Calculated properties

formula & space group & case & theory & result \\
\hline
Y$_3$NiAl$_3$Ge$_2$ & P$\bar{6}$2m, No. 189 & - & DFT-r2SCAN & N(E$_F$) 0.46 per eV per atom \\
CoTeO4 & P21/c & at 600 K & r2SCAN+U & κ$_L$ along a in a single 100 nm grain 4.6 W/m·K; b-axis lattice thermal conductivity of a single 100 nm grain 5.5 W/m·K; lattice thermal conductivity κ$_L$ of an individual 100 nm crystallite along the c axis 7.0 W/m·K \\
KYBeF$_6$ & P2$_1$/m, No. 11 & calculated at 300 K & DFT-r2SCAN & κ$_L$ along a in a single 100 nm grain 1.1 W/m·K \\
CuPdSbS$_3$ & P2$_1$2$_1$2$_1$, No. 19 & antimony interstitial & DFT-HSE06 & (-1/+1) defect level above the top of the valence band 0.94 eV; (-1/+1) defect level below the bottom of the conduction band 0.40 eV \\